Computed values

r2SCAN predicts that Li4TiTcO6 (space group C2) has a principal component of the electric field gradient at the titanium site of -0.30 ×10²¹ V/m², an asymmetry parameter of the electric field gradient at Ti of 0.03, an unsigned quadrupole coupling constant (QCC) of Ti of 1.76 MHz, a frequency of the uppermost Ti NQR line of 0.378 MHz, a principal component of the electric field gradient at the technetium site of 0.99 ×10²¹ V/m² and an asymmetry parameter of the electric field gradient at Tc of 0.13.
HSE06 gives BaAg2TiF8 (space group P2/m) ((100) plane strained biaxially by -1.5%) a theoretical minimum vertical band gap of 3.673 eV.